DFT results

Calculations on Hf3Pt in Pm-3n (elements: metals) with r²SCAN yield a formation energy of the most stable exchange antisite pair of 1.27 eV. Calculations on SmRuGe in I4/mmm (elements: metals) with r²SCAN yield a formation energy of the most stable exchange antisite pair of 3.24 eV. With HSE06, we obtain for SrCu$_{2}$TiS$_{4}$ in #152 (elements: metals) a formation energy of the most stable exchange antisite pair of 1.49 eV. With r²SCAN, we obtain for Co$_{2}$Si in #62 a formation energy of the most stable exchange antisite pair of 1.34 eV.